Simulation summary

CoLa2Ba2Te2O12 [R-3], (0001) slab, top layer Ba, then 3 O, from the bulk band edges by r2SCAN+U -> surface ionization potential 4.29 eV
Zn2Hg3SeTe4 [Imm2], (010) slab, thickness t = 6.6 Å by r2SCAN -> surface ionization potential 5.12 eV
MnFeB2O6 [P-1], (011) slab, top layer 2 O, then MnFeB2O2, from the bulk band edges by HSE06 -> surface ionization potential 7.92 eV
AlMg2AgS4 [I-42m], (001) slab, top layer half a layer of Mg, then 2 S, from the bulk band edges by HSE06 -> surface ionization potential 7.77 eV
SnP2O3Cl8 [P-1], (100) slab, top layer Cl, then Cl and Cl, from the bulk band edges by HSE06 -> surface ionization potential 7.91 eV
ReK2O3 [Immm], (001) slab by r2SCAN+rVV10 -> surface ionization potential 2.04 eV
ScInAs2O8 [I-4m2], (110) slab, top layer 2 O, then ScAs, from the bulk band edges by HSE06 -> surface ionization potential 9.58 eV
ZrCaTeO6 [P-31c], (10-12) slab, top layer O, then O, O and O, from the bulk band edges by HSE06 -> surface ionization potential 8.50 eV